First-principles data

Calculations on Pt6Cu5Ga in Immm with r2SCAN yield a Re εr at 633 nm wavelength of -5.6 and an optical dielectric constant (imaginary part, 633 nm) of 16.
With r2SCAN, we obtain for CaZrPd2 in P4/mmm a Re εr at 633 nm wavelength of -4.9 and an optical dielectric constant (imaginary part, 633 nm) of 11.
With r2SCAN, we obtain for Ti3Ni3GeSi2 in P-62m a Re εr at 633 nm wavelength of 5.3 and an optical dielectric constant (imaginary part, 633 nm) of 20.
Calculations on Co2CrIn in Fm-3m with r2SCAN yield a Re εr at 633 nm wavelength of 6.3 and an optical dielectric constant (imaginary part, 633 nm) of 20.
Calculations on AuNb2Se6 in C2/m with r2SCAN+rVV10 yield a Re εr at 633 nm wavelength of 12 and an optical dielectric constant (imaginary part, 633 nm) of 9.0.
Calculations on ScAuIn2 in P4/mmm with r2SCAN yield a Re εr at 633 nm wavelength of -4.3 and an optical dielectric constant (imaginary part, 633 nm) of 25.
With r2SCAN, we obtain for CaAuSi in Imm2 a Re εr at 633 nm wavelength of 9.6 and an optical dielectric constant (imaginary part, 633 nm) of 14.
With r2SCAN, we obtain for PdCu6 in R-3m a Re εr at 633 nm wavelength of -12 and an optical dielectric constant (imaginary part, 633 nm) of 12.
Calculations on Sc6Rh2Au in Immm with r2SCAN yield a Re εr at 633 nm wavelength of -2.6 and an optical dielectric constant (imaginary part, 633 nm) of 19.
With r2SCAN, we obtain for SrCoGa4 in Pmma a Re εr at 633 nm wavelength of 4.2 and an optical dielectric constant (imaginary part, 633 nm) of 26.
Calculations on CoPtP in F-43m with r2SCAN yield a Re εr at 633 nm wavelength of -0.39 and an optical dielectric constant (imaginary part, 633 nm) of 23.
With r2SCAN, we obtain for Mg8GaAl2 in Immm a Re εr at 633 nm wavelength of -34 and an optical dielectric constant (imaginary part, 633 nm) of 37.
Calculations on BaSr2MgO in P4/mmm with r2SCAN+rVV10 yield a Re εr at 633 nm wavelength of -0.42 and an optical dielectric constant (imaginary part, 633 nm) of 6.7.
Calculations on Hf6TaIn5 in Cmmm with r2SCAN yield a Re εr at 633 nm wavelength of 3.9 and an optical dielectric constant (imaginary part, 633 nm) of 21.
Calculations on Y4CTe2S in P2/m with r2SCAN yield a Re εr at 633 nm wavelength of 6.4 and an optical dielectric constant (imaginary part, 633 nm) of 7.8.
Calculations on Sc5Rh3 in P63/mcm with r2SCAN yield a Re εr at 633 nm wavelength of -0.04 and an optical dielectric constant (imaginary part, 633 nm) of 18.